crystal	symmetry	theory	remark	result
hexagonal LaBr₃	-	PBE0	-	cell volume 253.8 Å³; number of atoms in the cell 8
Ca₈MnGe₇O₂₄	#2	r²SCANh	-	cell volume (40 atoms) 410.0 Å³; volume per atom 10.25 Å³
β-HgCrO₄	-	r²SCAN	-	cell volume 359.8 Å³; number of formula units Z 4
La₂C₂S	#15	r²SCAN	-	cell volume 416.2 Å³; number of atoms in the cell 20; volume per atom 20.81 Å³
Pt₃Si	#140	PET-OMAD-S (machine-learned potential)	-	cell volume 231.8 Å³; number of formula units Z 4
PtCu	#187	r²SCAN	-	cell volume (2 atoms) 27.32 Å³
rhombohedral GaF₃	-	revPBE+D3	-	cell volume (hexagonal axes, Z = 6) 291.1 Å³; volume per atom 12.13 Å³
MgCdSe₂	#122	r²SCAN	-	cell volume (16 atoms) 440.1 Å³; volume per atom 27.51 Å³
MnP-type PdSi	#62	SevenNet-l3i5 (machine-learned potential)	-	cell volume (8 atoms) 121.1 Å³; volume per atom 15.14 Å³
RbAmO2(CO3)	P63/mmc	r²SCAN	-	cell volume 241.0 Å³; number of formula units Z 2
Li₂CaCu₂P₂	#166	HSE	-	cell volume (hexagonal axes) 327.4 Å³; number of formula units Z 3
Na₃SF	#62	r²SCAN+rVV10	-	cell volume 339.4 Å³; number of formula units Z 4
FeCu₂Zn₄	#139	GGA-PBEsol	-	cell volume (14 atoms) 189.4 Å³
KLaF4	P4/mmm	r²SCANh	-	cell volume (6 atoms) 102.4 Å³
TaPt₂S₂Se₄	#156	rev-vdW-DF2	-	cell volume 190.1 Å³; number of formula units Z 1
WSb₂Se₅	#160	r²SCAN+rVV10	-	cell volume (hexagonal axes, Z = 9) 1932 Å³; volume per atom 26.84 Å³
Cs5GdTe4	Pmmn	GGA-PBE	-	cell volume (20 atoms) 1236 Å³
ZrCoH₃	#63	PET-OMat-S (machine-learned potential)	-	cell volume 158.3 Å³; number of atoms in the cell 20
Cd₃Hg₂Se₂Te₃	#8	GGA-PBEsol	-	cell volume 637.4 Å³; number of formula units Z 2; volume per atom 31.87 Å³
InGa₃BP₅	#160	GGA-PBEsol	-	cell volume (hexagonal axes) 580.7 Å³; number of atoms in the cell 30
Pb₂ZnTeO₆	#146	r²SCANh	-	cell volume (hexagonal axes) 386.4 Å³; number of formula units Z 3; volume per atom 12.88 Å³
Ba₂SrTi₃O₉	#164	MACE-MPA-0 (machine-learned potential)	-	cell volume (15 atoms) 192.4 Å³
MoSi4C5	P3m1	MACE-MPA-0 (machine-learned potential)	-	cell volume (Z = 1) 109.7 Å³
Hf₂Pt₂S₆TeSe	#1	r²SCAN+D3(BJ)	-	cell volume 260.8 Å³; number of atoms in the cell 12
LuZr3	Pmm2	GGA-PBEsol	-	cell volume 93.67 Å³; number of atoms in the cell 4
Mn₃InC	#221	r²SCAN	-	cell volume (5 atoms) 68.15 Å³
MoSSe	#187	GFN1-xTB (tight binding)	doubtful: it relaxed to a cell whose proportions differ from the given one's by over 8%	cell volume 113.9 Å³; number of formula units Z 2
Zr₁₀V₃Si	#194	GGA-PBE	-	cell volume 578.5 Å³; number of atoms in the cell 28
Pt₃Ni₃GeSi₂	#174	PET-OMat-S (machine-learned potential)	-	cell volume 119.0 Å³; number of formula units Z 1
RuNiCoGa	F-43m	r²SCAN	-	cell volume 195.4 Å³; number of formula units Z 4
MnZrSe₄	#10	r²SCAN+rVV10	-	cell volume (6 atoms) 140.2 Å³
Ta₃Ru	#123	r²SCAN	-	cell volume 67.21 Å³; number of formula units Z 1